Computed values

Compound & Symmetry & Theory & Result \\
\hline
Sc2IrGa2 & P4/mbm & r²SCAN & states at the Fermi level per eV per atom of its element (Sc 3d) 0.67; states at the Fermi level per eV per atom of its element (Ir 5d) 0.38; states at the Fermi level per eV per atom of its element (Ga 4s) 0.006; states at the Fermi level per eV per atom of its element (Ga 4p) 0.24 \\
Ba5Ga5Sn & P-6m2 & r²SCAN & states at the Fermi level per eV per atom of its element (Ba 5d) 0.42; states at the Fermi level per eV per atom of its element (Ga 4s) 0.019; states at the Fermi level per eV per atom of its element (Ga 4p) 0.44; states at the Fermi level per eV per atom of its element (Sn 5s) 0.006; states at the Fermi level per eV per atom of its element (Sn 5p) 0.27 \\